Calculated properties

Ba2BiScO6 (C2/m) / GGA-PBE / conventional cell volume (Z = 2) 302.4 Å³ / volume per atom 15.12 Å³
Sr2(CO3)(SeO3) (P21/m, No. 11) / GGA-PBEsol / conventional cell volume (20 atoms) 281.4 Å³ / volume per atom 14.07 Å³
LiGaO2 (lithium gallium oxide) (I-42d, No. 122) / HSE / conventional cell volume 172.6 Å³ / number of atoms in the cell 16 / volume per atom 10.79 Å³
CaCu2O2 (I41/amd, No. 141) / r²SCAN / conventional cell volume 261.2 Å³ / number of formula units Z 4
Ag2FeVS4 (Amm2, No. 38) / MACE-MPA-0 (machine-learned potential) (remark: not the ground state; doubtful) / conventional cell volume 690.7 Å³ / number of formula units Z 4 / volume per atom 21.58 Å³
Rb3Cu3P2 (R-3m, No. 166) / r2SCAN+rVV10 / conventional cell volume (hexagonal axes, 24 atoms) 598.8 Å³
MgHf2Ir3 (P4/mmm, No. 123) / MACE-MPA-0 (machine-learned potential) (remark: doubtful: it relaxed to a cell whose proportions differ from the given one's by over 8%) / conventional cell volume 101.5 Å³ / number of atoms in the cell 6
alpha-quartz SiO2 (P3221) / rigid-ion Morse (force field) / conventional cell volume 114.1 Å³ / number of atoms in the cell 9